## AgAlP2S6 in P-31c, no. 163
HSE06+D3 results
computed Eg^dir: 3.23 eV
ρ: 3.30 g/cm³
formation energy ΔEcp relative to the most competing phases: 6 meV/atom

## Rb3Hg2NiF9 in P-3m1, no. 164
HSE06 results
computed Eg^dir: 3.38 eV
computed electronic band gap Eg with SOC included: 2.92 eV